First-principles data

| formula | symmetry | system | theory | remark | result |
|---|---|---|---|---|---|
| ScTi3Co3Pd9 | R-3m | double counting: fixed, bands: pbesol, kelvin: 600 | PBEsol+DMFT at 600 K with a fixed double counting | - | magnetic ions' share of the states at the poorer edge of the gap by DMFT, taken as 0 if there is no gap or a wide band sets it 0.00 % |
| Ca3TaN3 | Cmcm | - | optB88-vdW | - | calculated band gap 0.9 eV |
| Cu2Te2Se | R-3m | - | GGA-PBEsol | - | density of states within about 0.2 eV of the Fermi level 0.501 states/eV per atom |
| AgGaSe2O8 | C2/m | +3.6% uniaxial strain along [001] | GGA-PBEsol | doubtful: two programs disagree under PBEsol | hole mass (harmonic mean over directions) 3.370 m_e |